r2SCAN+rVV10 run on dicalcium stannide (101)/magnesium germanium nitride (120) finished: work of separation (WoS) = 2.04 J/m^2, smallest cross-interface atomic separation = 2.37 Å, potential step due to the interface dipole = -0.936 eV
r2SCAN+rVV10 run on I4/mmm Sr4P2O(001) on Fm-3m BaSe(100) finished: work of separation (WoS) = 1.05 J/m^2, smallest cross-interface atomic separation = 3.01 Å, potential step due to the interface dipole = -0.0311 eV